Calculated properties

[GGA-PBEsol] TiNiSi2 (space group Pmn21), (100) surface, 9.5 Å film: mean distance to the closest neighbouring atom = 2.381 Å, slab thickness between the outermost nuclei = 7.848 Å, shortest interatomic distance d_min = 2.288 Å
[GGA-PBEsol] 2H-silicon, sheared by +0.75% between the [1-100] and [11-20] axes: mean distance to the closest neighbouring atom = 2.344 Å, minimum first-shell distance around Si = 2.344 Å, largest Si–ligand distance in the first coordination shell = 2.365 Å
[GGA-PBEsol] NbTaMo2 (space group Fm-3m), on the lattice of NbWMo2: mean distance to the closest neighbouring atom = 2.742 Å, average nearest-neighbor distance at the 8-coordinate Ta site = 2.742 Å
[PBE+D3(BJ)] BiSb7Te12 (space group R3m), free-standing 2D crystal, 2 layers thick: mean distance to the closest neighbouring atom = 3.017 Å, out-of-plane distance between the outermost atoms = 17.46 Å, mean interlayer distance = 10.05 Å
[r²SCAN] SrAl4 (space group I4/mmm), on the lattice of SrGa4: mean distance to the closest neighbouring atom = 2.729 Å, avg. 1NN shell distance (Al site) = 2.615 Å
[GGA-PBEsol] cubic boron phosphide, (110) plane strained biaxially by +1.5%, remaining dimensions unchanged: mean distance to the closest neighbouring atom = 1.970 Å, minimum first-shell distance around P = 1.970 Å, largest P–ligand distance in the first coordination shell = 1.984 Å
[r²SCAN] zinc tetraphosphide (space group P21/c), constrained to the CdP4 lattice: mean distance to the closest neighbouring atom = 2.283 Å, average nearest-neighbor distance at the 6-coordinate Zn site = 2.769 Å
[GGA-PBEsol] TiNiGeSi(100) slab (space group Pmn21), thickness t = 3.8 Å: mean distance to the closest neighbouring atom = 2.382 Å, slab thickness between the outermost nuclei = 2.655 Å, shortest interatomic distance d_min = 2.287 Å
[GGA-PBEsol] Hf2ZrC3 (space group P-3m1), constrained to the Hf2TiC3 lattice: mean distance to the closest neighbouring atom = 2.251 Å, average nearest-neighbor distance at the 6-coordinate Zr site = 2.268 Å
[GGA-PBEsol] K2MgO2 (space group Immm), on the lattice of K2PdO2: mean distance to the closest neighbouring atom = 2.234 Å, average nearest-neighbor distance at the 4-coordinate Mg site = 2.053 Å
[LDA] NiPd(11-20) slab (space group R-3m), thickness t = 6.6 Å: mean distance to the closest neighbouring atom = 2.455 Å, slab thickness between the outermost nuclei = 5.287 Å, shortest interatomic distance d_min = 2.347 Å
[GGA-PBEsol] Mo2CGe (space group P63/mmc), constrained to the Ti2CGe lattice: mean distance to the closest neighbouring atom = 2.260 Å, average nearest-neighbor distance at the 3-coordinate Mo site = 2.108 Å
[GGA-PBEsol] gahnite (zinc aluminate), +2.4% [001] uniaxial strain, lateral dimensions fixed: mean distance to the closest neighbouring atom = 1.931 Å, minimum first-shell distance around O = 1.924 Å, largest O–ligand distance in the first coordination shell = 1.968 Å
[GGA-PBEsol] CdSnS2 (space group P3m1), constrained to the CdZnS2 lattice: mean distance to the closest neighbouring atom = 2.379 Å, average nearest-neighbor distance at the 4-coordinate Sn site = 2.555 Å
[r²SCAN] WMoNSi (space group Pmm2), on the lattice of WMoCSi: mean distance to the closest neighbouring atom = 2.285 Å, average nearest-neighbor distance at the 6-coordinate N site = 2.223 Å
[GGA-PBEsol] ordered CdS0.25Se0.75 (space group Cm), +3% [010] uniaxial strain, lateral dimensions fixed: mean distance to the closest neighbouring atom = 2.600 Å, minimum first-shell distance around Cd = 2.556 Å, largest Cd–ligand distance in the first coordination shell = 2.658 Å